Within PET-OMAD-S (machine-learned potential), K₂Tl₃InI₆ (C2) is found to have a unit-cell volume of 985.6 Å³ and a number of atoms in the cell of 24.

Within vdW-DF3-opt1, Sc₂CI₂ (P3̄m1) is found to have a volume of the conventional unit cell (Z = 1) of 112.7 Å³.

Within r2SCAN+rVV10, Si2O3Cl2 (P321) is found to have a unit cell volume of 161.1 Å³ and a number of formula units Z of 1.

Within LAK, K₂P₃ (Fddd) is found to have a cell volume V of 2287 Å³ and a number of formula units Z of 16.

PdCd₃ (Pm3̄m) was studied in r2SCAN+rVV10, where its volume of the unit cell equals 72.77 Å³ and its number of atoms in the cell equals 4.

Hg₂STe (P3m1) was studied in AM05, where its unit cell volume equals 247.7 Å³ and its number of formula units Z equals 2.

ScAuSn (Pnma) was studied in PET-MAD-S 1.6 (machine-learned potential), where its unit-cell volume equals 254.6 Å³, its number of formula units Z equals 4 and its volume per atom equals 21.21 Å³.

Within GGA-PBE, CeHfRe₄ (P3̄m1) is found to have a cell volume V of 218.5 Å³ and a number of formula units Z of 2.